Calculated properties

Task: estimate the r2SCAN+U result for orthorhombic RbNp2Br11 in Ibam, no. 72.
Answer: net magnetic moment μ 0.00 μB/atom

Task: estimate the DFT-r2SCAN result for orthorhombic Ca3Y3Si4 in Amm2, no. 38.
Answer: electron occupation of the 4d subshell per yttrium atom 2.2, Y 4d-band center vs. EF (occupied states) -1.61 eV, electron occupation of the 3p subshell per silicon atom 3.5 and Si 3p-band center vs. EF (occupied states) -2.14 eV